PET-OMAD-S (machine-learned potential) run on TiMo [C2/m] finished: unit-cell volume (Z = 6) = 185.7 Å³, volume per atom = 15.47 Å³
SevenNet-l3i5 (machine-learned potential) run on B2 RuAl [Pm-3m] finished: unit-cell volume = 27.14 Å³, number of atoms in the cell = 2, volume per atom = 13.57 Å³
r2SCAN+rVV10 run on Tl3TbY2Te6 [C2/m] finished: volume of the conventional unit cell (24 atoms) = 819.1 Å³
r²SCAN run on Cu4Cd3GeBi4 [P-43m] finished: cell volume = 268.1 Å³, number of atoms in the cell = 12
r²SCAN run on MgYAg [P-62m] finished: unit-cell volume = 211.2 Å³, number of formula units Z = 3
GGA-PBEsol run on MgCd2WO6 [R3] finished: volume of the unit cell (hexagonal axes, 30 atoms) = 347.1 Å³
r2SCAN+rVV10 run on CuTa2Te4 [P21/m] finished: volume of the unit cell = 337.3 Å³, number of atoms in the cell = 14
r²SCAN run on CaIn2P2 [R-3m] finished: cell volume (hexagonal axes, Z = 3) = 372.8 Å³, volume per atom = 24.85 Å³